Compound, Symmetry, Case, Method, Result
MoPt2Ge2Si, Pmc21, -, r2SCAN, shortest Pt–Si distance 2.38 Å; shortest Pt–Ge distance 2.49 Å; shortest Mo–Ge distance 2.57 Å
Y2B3C, #25, -, r2SCAN, Y 4d contribution to N(E_F) in states per eV per Y atom 0.46; B 2p contribution to N(E_F) in states per eV per B atom 0.080; C 2p contribution to N(E_F) in states per eV per C atom 0.055
ScAlN2, #10, -, PBEsol, "calculated direct gap E_g,dir 0.675 eV"
CuSbTeSe, #160, -, PBEsol, magnetic moment 0.00 Bohr magnetons per atom
Ba2ZrS2Te2, #139, -, HSE06, length of lattice vector a 5.028 Å; cell length c 17.48 Å; ρ_calc 5.148 g/cm^3; average distance from each atom to its closest neighbor 2.885 Å; Ba–neighbour distance averaged over the 9 closest atoms 3.509 Å
Ca2Pt2Al, #15, 4f7/2 core orbital of platinum, HSE06, core-electron binding energy (CEBE) measured from the Fermi level 70.58 eV
a-Ge15Sb19Te66 (at.%), -, -, a learned potential, volumetric mass density 5.739 g/cm^3; number density (ρ_N) 29.230 atoms/nm³; mean coordination number 2.922
AuZn, P-6m2, -, HSE12s, lowest Γ-point phonon frequency excluding acoustic modes (imaginary reported as negative) 139.9 cm-1